Computed values

| Formula | Space group | Method | Result | experimental value |
|---|---|---|---|---|
| Mg6SSe5 | P31m, No. 157 | DFT-PBEsol | elastic constant C33 69.86 GPa; elastic constant C44 14.29 GPa; highest zone-centre vibration of the computed cell 321.6 cm⁻¹; Poisson's ratio (Hill average) 0.362; longitudinal speed of sound in a polycrystal 4.731 km/s; transverse speed of sound in a polycrystal 2.197 km/s | - |
| MgO | Fm-3m, No. 225 | vdW-DF3-opt2 | elastic constant C33 292 GPa; elastic constant C44 147 GPa; elastic constant C66 147 GPa | C44 156.13 GPa (single crystal, 298 K) |